trigonal La₄Si₂I₃ in P3̄m1 / linear response in r²SCAN / electron-phonon mass enhancement parameter λ at the r2SCAN level: 0.26